First-principles data

crystal & space group & functional & remark & result \\
\hline
CeSiO4 & I41/amd & r2SCAN & - & cell volume (24 atoms) 305.0 Å³ \\
Ca$_{2}$Cu$_{2}$In intermetallic & Immm & HSEsol & - & unit-cell volume (Z = 2) 221.6 Å³ \\
NbRh2Hg & I4/mmm & BEEF-vdW & - & unit cell volume 132.6 Å³; number of formula units Z 2 \\
hafnium silicate & P$\bar{4}$2$_{1}$m & PET-MAD-S 1.6 (machine-learned potential) & - & cell volume (12 atoms) 120.4 Å³ \\
Sr$_{2}$P$_{2}$Se$_{6}$ & P2$_{1}$/c & r²SCAN+rVV10 & - & unit cell volume 533.6 Å³; number of formula units Z 2 \\
CrSn$_{12}$ intermetallic & Im$\bar{3}$ & HSE06 & - & volume of the conventional unit cell (26 atoms) 685.2 Å³ \\
yttrium ruthenium boride (Y$_{2}$RuB$_{10}$) & Pbam & r2SCAN & - & unit cell volume 268.1 Å³; number of formula units Z 2; volume per atom 10.31 Å³ \\
C$_{5}$H$_{4}$I$_{2}$OS$_{2}$ & C2/c & rVV10 & - & cell volume V (Z = 4) 892.5 Å³; volume per atom 15.94 Å³ \\
MgY intermetallic & P$\bar{6}$m2 & RPBE & - & unit cell volume (Z = 3) 178.0 Å³ \\
Cd3MgSe4 & Cmmm & PBEsol & - & cell volume 350.8 Å³; number of atoms in the cell 16 \\
anti-Th3P4-type Y$_{4}$Sb$_{3}$ & - & r²SCAN+rVV10 & - & unit cell volume (Z = 4) 776.2 Å³ \\
zinc indium gallium telluride (ZnInGaTe$_{4}$) & I$\bar{4}$ & PBE & - & volume of the conventional unit cell (Z = 2) 465.4 Å³ \\
tin iridium selenide (SnIr$_{2}$Se$_{5}$) & P2/m & r²SCAN+rVV10 & - & unit cell volume (16 atoms) 356.8 Å³; volume per atom 22.30 Å³ \\
γ′-GaSe & R-3m & r²SCAN+D3(BJ) & - & cell volume (hexagonal axes, 12 atoms) 295.3 Å³; volume per atom 24.60 Å³ \\
lithium silicide (Li$_{3}$Si) & C2/m & PBE & - & cell volume V 232.5 Å³; number of formula units Z 4 \\
Sn2Pb13Si & P3m1 & r2SCAN & - & unit cell volume (Z = 1) 632.8 Å³ \\
BeB$_{10}$CAs$_{2}$ & Cm & r²SCAN+rVV10 & - & volume of the unit cell 258.4 Å³; number of atoms in the cell 28 \\
WPt$_{3}$Zn$_{2}$ intermetallic & P4/mmm & rev-vdW-DF2 & - & unit cell volume 89.00 Å³; number of atoms in the cell 6 \\
iridium telluride (IrTe$_{3}$) & Im$\bar{3}$ & r²SCAN+rVV10 & - & unit cell volume 889.6 Å³; number of atoms in the cell 32; volume per atom 27.80 Å³ \\
SbH$_{4}$I & P4/nmm & HSE06+D3 & - & unit-cell volume 212.9 Å³; number of formula units Z 2 \\
silver cadmium gallium telluride (Ag$_{7}$Cd$_{3}$Ga$_{9}$Te$_{20}$) & R3 & r²SCAN+rVV10 & - & unit cell volume (hexagonal axes, Z = 3) 3443 Å³ \\
vanadium indium oxide (V$_{2}$InO$_{6}$) & C2/m & r2SCAN & - & volume of the conventional unit cell (18 atoms) 205.5 Å³ \\
half-Heusler LaPdBi & - & PBE & - & volume of the unit cell (12 atoms) 336.6 Å³ \\
lithium copper bromide (LiCuBr$_{2}$) & Pmn2$_{1}$ & PET-OMAD-S (machine-learned potential) & - & volume of the unit cell (8 atoms) 184.1 Å³ \\
niobium vanadium oxide (NbVO$_{4}$) & P2/m & PET-OMat-S (machine-learned potential) & not the ground state & volume of the unit cell (Z = 1) 69.73 Å³ \\
MoCo$_{3}$Ni$_{3}$ intermetallic & P4mm & r2SCAN & - & cell volume (Z = 4) 315.3 Å³; volume per atom 11.26 Å³ \\
hexagonal tungsten disilicide & - & PET-OMAD-S (machine-learned potential) & - & unit cell volume 119.9 Å³; number of atoms in the cell 9 \\
Be$_{4}$Te$_{3}$Se & P$\bar{4}$3m & PBEsol & - & unit-cell volume 165.6 Å³; number of atoms in the cell 8; volume per atom 20.70 Å³ \\
cobalt copper chromium sulfide (CoCuCrS$_{4}$) & P222 & vdW-DF-C09 & - & cell volume V (7 atoms) 129.9 Å³ \\
Li$_{11}$Mn$_{12}$(BO$_{3}$)$_{12}$ & P1 & r²SCAN+U & - & unit cell volume (71 atoms) 720.6 Å³; volume per atom 10.15 Å³ \\
Cd3SSeTe & Imm2 & r2SCAN & - & cell volume (12 atoms) 356.0 Å³ \\
HoB2 & P6/mmm & HSEsol & - & cell volume (Z = 1) 34.80 Å³; volume per atom 11.60 Å³ \\